Computed values

Task: estimate the optB88-vdW result for LiScRhSb in F$\bar{4}$3m.
Answer: lowest ω$_{opt}$(Γ) (< 0 if imaginary) 153.4 1/cm

Q: What does r2SCAN+U give for CoGa$_{7}$Mo$_{8}$O$_{32}$ in Fmm2 (remark: the magnetic order is undecided)?
A: The maximum local magnetic moment is 0.55 Bohr magnetons, the spontaneous magnetization is 0.05 T and the energy by which FM order is favored over the best competing order is -7 meV per magnetic atom.